crystal & space group & system & theory & remark & highest Γ-point phonon frequency [cm^-1] \\
\hline
BaCaAg2Te2F2 & P4mm & at 1 GPa & r2SCAN & without LO-TO splitting & 266 \\